Calculated properties

* NbSiSm (#129): r2SCAN meta-GGA (remark: 4f moments left out) largest atomic magnetic moment 0.22 μ_B, spontaneous magnetization 0.12 T, absolute spin polarisation at the Fermi level 24 %, magnetic energy difference ΔE = E_other − EFM (lowest-energy other order) 8 meV per magnetic atom
* Ga3NiZr2 (#166): r2SCAN meta-GGA largest atomic magnetic moment 0.53 μ_B, spontaneous magnetization 0.00 T, absolute spin polarisation at the Fermi level 0.00 %, magnetic energy difference ΔE = E_other − EFM (lowest-energy other order) -10 meV per magnetic atom
* Ba12Fe14O33 (#82): r2SCAN+U largest atomic magnetic moment 3.71 μ_B, spontaneous magnetization 0.10 T, magnetic energy difference ΔE = E_other − EFM (lowest-energy other order) -249 meV per magnetic atom
* Fe2NbRh3 (#123): r2SCAN meta-GGA largest atomic magnetic moment 3.44 μ_B, spontaneous magnetization 1.00 T, absolute spin polarisation at the Fermi level 60 %, magnetic energy difference ΔE = E_other − EFM (lowest-energy other order) 5 meV per magnetic atom